Computed values

La₂Pt₈Sn (Amm2, no. 38) by r2SCAN => absorption of a small sphere in water (400 to 700 nm) 16 μm²/μm³, absorption of a small sphere in water (700 to 1350 nm) 4.0 μm²/μm³
CaLa₂Au₃ (Cmmm, no. 65) by r2SCAN => absorption of a small sphere in water (400 to 700 nm) 37 μm²/μm³, absorption of a small sphere in water (700 to 1350 nm) 6.6 μm²/μm³
SrAu3Sn3 (Pmmn) by r2SCAN => absorption of a small sphere in water (400 to 700 nm) 13 μm²/μm³, absorption of a small sphere in water (700 to 1350 nm) 3.7 μm²/μm³
KCuSe₃ (C2/c, no. 15) by r2SCAN+rVV10 => absorption of a small sphere in water (400 to 700 nm) 18 μm²/μm³, absorption of a small sphere in water (700 to 1350 nm) 8.9 μm²/μm³